Task: estimate the r²SCAN+rVV10 result for LaBi3Te6 [P21/m].
Answer: Pugh's ductility index (B/G) 2.39, longitudinal elastic wave velocity (v_l) 2.68 km/s, transverse elastic wave velocity v_t 1.39 km/s, average sound velocity 1.55 km/s, Debye characteristic temperature 141 K and glass limit of κ_lat 0.28 W m⁻¹ K⁻¹

Task: estimate the r2SCAN result for La3Pt4Ga7 [C2/m] (remark: metallic, and in good metals electrons carry most of the heat).
Answer: Pugh's ductility index (B/G) 3.23, longitudinal elastic wave velocity (v_l) 3.76 km/s, transverse elastic wave velocity v_t 1.76 km/s, average sound velocity 1.98 km/s, Debye characteristic temperature 219 K and glass limit of κ_lat 0.56 W m⁻¹ K⁻¹

Q: What does r²SCAN+rVV10 give for Sr8Bi4OF2 [I4/mmm]?
A: The Pugh's ductility index (B/G) is 1.53, the longitudinal elastic wave velocity (v_l) is 3.69 km/s, the transverse elastic wave velocity v_t is 2.18 km/s, the average sound velocity is 2.42 km/s, the Debye characteristic temperature is 233 K and the glass limit of κ_lat is 0.47 W m⁻¹ K⁻¹.

Q: What does r2SCAN give for DyAsSe [Pnma] (remark: metallic, and in good metals electrons carry most of the heat)?
A: The Pugh's ductility index (B/G) is 1.50, the longitudinal elastic wave velocity (v_l) is 4.42 km/s, the transverse elastic wave velocity v_t is 2.63 km/s, the average sound velocity is 2.91 km/s, the Debye characteristic temperature is 308 K and the glass limit of κ_lat is 0.68 W m⁻¹ K⁻¹.

Q: What does r2SCAN give for Ba7Ge(BO3)6 [R-3]?
A: The Pugh's ductility index (B/G) is 2.42, the longitudinal elastic wave velocity (v_l) is 4.79 km/s, the transverse elastic wave velocity v_t is 2.47 km/s, the average sound velocity is 2.77 km/s, the Debye characteristic temperature is 338 K and the glass limit of κ_lat is 0.91 W m⁻¹ K⁻¹.

Task: estimate the r2SCAN result for La2IrPdSi4 [Amm2] (remark: metallic, and in good metals electrons carry most of the heat).
Answer: Pugh's ductility index (B/G) 2.14, longitudinal elastic wave velocity (v_l) 5.17 km/s, transverse elastic wave velocity v_t 2.77 km/s, average sound velocity 3.09 km/s, Debye characteristic temperature 342 K and glass limit of κ_lat 0.82 W m⁻¹ K⁻¹

Q: What does r2SCAN give for Hf2NiCu3Ga2 [P3m1] (remark: metallic, and in good metals electrons carry most of the heat)?
A: The Pugh's ductility index (B/G) is 2.09, the longitudinal elastic wave velocity (v_l) is 4.89 km/s, the transverse elastic wave velocity v_t is 2.64 km/s, the average sound velocity is 2.95 km/s, the Debye characteristic temperature is 359 K and the glass limit of κ_lat is 0.94 W m⁻¹ K⁻¹.

Q: What does r2SCAN give for SrAl4O7 [C2/c]?
A: The Pugh's ductility index (B/G) is 2.15, the longitudinal elastic wave velocity (v_l) is 7.52 km/s, the transverse elastic wave velocity v_t is 4.03 km/s, the average sound velocity is 4.50 km/s, the Debye characteristic temperature is 568 K and the glass limit of κ_lat is 1.6 W m⁻¹ K⁻¹.